* WTeO₆ (space group Cmmm, #65), (100) biaxial strain, ε = -0.8%: r²SCAN (remark: doubtful) hole mass (harmonic mean over directions) 1.645 m_e
* Ba2SrAs2O8 (space group R-3m): vdW-DF3-opt2 hole mass (harmonic mean over directions) 2.514 m_e
* SbTeBr (space group P3m1, #156), freestanding sheet, 1-layer: N12 hole mass (harmonic mean over directions) 0.835 m_e
* ScIn₃C₃ (space group P6₃/mmc, #194): r²SCAN hole mass (harmonic mean over directions) 0.202 m_e
* SrAgI₂Br (space group C2, #5): r²SCAN hole mass (harmonic mean over directions) 1.824 m_e
* Mg₂Si₂PSbAs₂ (space group C2, #5): HSE hole mass (harmonic mean over directions) 0.267 m_e, energy of mixing from Mg2Si2PAs3 and Mg2Si2PSb3 in the C2 structure 8.677 meV/atom
* Rb₂PdH₆ (space group Fm-3m, #225), (001) biaxial strain, ε = -0.5%: mBJ (remark: doubtful) hole mass (harmonic mean over directions) 4.342 m_e
* AgNCO (space group R3m, #160): LDA hole mass (harmonic mean over directions) 1.090 m_e